Computed values

- Th2K3Rb5Se8 (P1, no. 1): PBEsol ΔE_mix vs. C2/m K4ThSe4 and C2/m Rb4ThSe4 2.023 meV/atom